crystal; space group; system; theory; remark; result; experiment
MgY2Rh2; #71; under 6 GPa pressure; DFT-PBEsol; -; min. optical phonon freq. at Γ (imag. as negative) 119.5 1/cm; -
Sc2BiSe; #141; -; DFT (r2SCAN); -; "calculated density 6.57 g/cm^3; energy relative to competing phases 76 meV/atom; crystal binding energy relative to isolated atoms 4.48 eV per atom; density of states at the Fermi level 0.54 per eV per atom"; -
BaGa2B2O7; #63; free carriers (electrons); r²SCAN+SOC; -; "thermopower S with 1e+18 carriers/cm³ at 300 K -388 μV K⁻¹; thermopower S with 1e+19 carriers/cm³ at 300 K -199 μV K⁻¹; thermopower S with 1e+20 carriers/cm³ at 300 K -61 μV K⁻¹"; -
LaRhPd4; #65; -; DFT (r2SCAN); -; "CIELAB lightness L* 81; a* 1; CIE 1976 b* coordinate 1; chroma (C*ab) 1"; -
Sc6SbSe3; #11; -; DFT (r2SCAN); -; "nearest-neighbour bond length d(Sc–Se) 2.59 Å; nearest-neighbour bond length d(Sc–Sb) 2.91 Å"; -
AlHBr4; C2/c; -; r²SCAN+rVV10; -; "exfoliation energy per unit area 5.7 meV/Å^2; layer exfoliation energy (ΔE_exf) 18 meV/atom; exfoliation energy relative to a lower-energy bulk stacking 13.4 meV/Å^2; monolayer ionization potential 7.28 eV; electron affinity (EA) of a single layer 2.89 eV"; -
MgTiRhGa; F-43m; -; DFT (r2SCAN); -; "hydrostatic pressure coefficient of the energy gap 14.6 meV/GPa; computed change in band gap per unit volumetric strain -2.08 eV; computed dE_g^dir/d ln V -2.15 eV; inverse volume compressibility 142 GPa"; -
NaMnZr2F11; #12; (100) surface plane, outermost layer a half-occupied layer of F, subsurface F; r²SCAN+U; -; site-projected magnetic moment of the outermost Mn atoms 4.18 μ_B; -
Na2Mg3F8; #166; -; DFT (r2SCAN); -; ΔHf -3.54 eV per atom; -
MgP2; #96; Ge at the P position, Wyckoff 8b, (x, y, z) = (0.2, 0.72, 0.44); r²SCAN with HSE06 band edges; -; "unpaired electron number in the q = +1 state 0.00; unpaired electron number in the q = 0 state 1; unpaired electron number in the q = -1 state 0.00"; -
Cu3Au2Zn3; #47; -; DFT (r2SCAN); -; worst-axis ρ0λ 8.39 ×10⁻¹⁶ Ω m²; -
Hg2GeO4; Fddd; Cl on O's site; r²SCAN+rVV10 with HSE06 band edges; -; charge-state transition level (0/+) under the CBM 0.04 eV; -
C15 ZrCo2; #227; -; r²SCAN+D4; -; unit cell dimension a 6.930 Å; a = 6.95 Å (C15)
MgHg3S4; P-43m; -; r²SCAN and r²SCAN+rVV10; -; εs 16.7; -
RbTlCuBr6; #1; -; r²SCAN+U+rVV10; -; Cu-projected spin moment magnitude from a calculation with spin-orbit coupling 0.47 μ_B; -
WSn4C5; #156; -; BEEF-vdW; -; "R(589 nm) 33.61 %; n(589 nm) 3.429; k (589 nm) 1.022; n(193 nm) 2.034; k (193 nm) 2.336"; -
CdHg2SnTe4; #82; -; DFT-PBEsol; -; min. optical phonon freq. at Γ (imag. as negative) 15.56 1/cm; -
BaTeS3; #62; Sb at the Te position, under the most favorable growth conditions for the defect; r²SCAN+rVV10 with HSE06 band edges; -; formation energy with the Fermi level at midgap 0.34 eV; -
IrPd2Ga8; #12; -; DFT (r2SCAN); -; "real relative permittivity (n² − k²) at 633 nm -5.9; ε2 at 633 nm 22"; -
PZT 80/20; #8; -; DFT (r2SCAN); -; ΔE(VB1–VB2) 0.12 eV; -
RbK5P2; #156; (11-20) surface plane, slab thickness = 5.7 Å; DFT (r2SCAN); -; surface ionization energy 1.79 eV; -
K2NiF4-type potassium tetrafluorozincate; -; -; DFT (r2SCAN); -; "nearest-neighbour bond length d(Zn–F) 2.02 Å; nearest-neighbour bond length d(K–F) 2.61 Å"; -
CuAu II; -; -; DFT (r2SCAN); -; "unscreened Drude plasma frequency ħω_p 7.53 eV; lowest of the three principal unscreened plasma energies 7.43 eV; plasmonic FOM (−Re ε/Im ε) at 633 nm 1.2; solar energy absorption of an opaque layer 22 %; visible transmittance T_vis at a film thickness of 10 nm 41 %; width of the hyperbolic frequency range 0.00 eV"; -
LaZr2NbO8; #82; neutral Li interstitial defect, relative to the pure elements, supercell of 24 atoms; TPSS; doubtful: it includes the strain energy of another functional's geometry; formation energy E_f 0.29 eV; -